Simulation summary

Y4Ru3Ag (space group P4/mmm, No. 123) by DFT (r2SCAN) → unit-cell volume (8 atoms) 163.4 Å³
W (space group Pm-3n) by DFT (PBEsol) → unit cell volume (8 atoms) 127.7 Å³, volume per atom 15.96 Å³
TaNbAs2 (space group Imm2) by MACE-MPA-0+D3(BJ) (machine-learned potential) → unit cell volume 135.9 Å³, number of formula units Z 2
Rb3(O2)2F (space group Immm, No. 71) by DFT (r2SCAN) → conventional cell volume 331.7 Å³, number of formula units Z 2, volume per atom 20.73 Å³
Y4Sb3S (space group R-3m) by r²SCAN+rVV10 → unit cell volume (hexagonal axes) 655.0 Å³, number of formula units Z 3
CaZn3S4 (space group Amm2, No. 38) by SevenNet-0 (machine-learned potential) → unit-cell volume 364.6 Å³, number of formula units Z 2
Pb3ZrTi2O9 (space group P4mm, No. 99) by mBEEF → conventional cell volume (Z = 1) 215.7 Å³, volume per atom 14.38 Å³
LiClO4 (space group Pnma) by optB88-vdW → cell volume V 283.2 Å³, number of formula units Z 4
Fe4Co3Ni (space group I4/mmm, No. 139) by DFT (r2SCAN) → unit cell volume (16 atoms) 183.3 Å³
ordered Ge0.4Si0.6Se (space group P-1, No. 2) by DFT (r2SCAN) → conventional cell volume 1526 Å³, number of atoms in the cell 60
LiLa2IrO6 (space group P21/c, No. 14) by DFT (r2SCAN) → conventional cell volume (Z = 2) 246.6 Å³, volume per atom 12.33 Å³
CsTlSe2 (space group I4/mcm, No. 140) by DFT (r2SCAN) → unit cell volume 557.6 Å³, number of atoms in the cell 16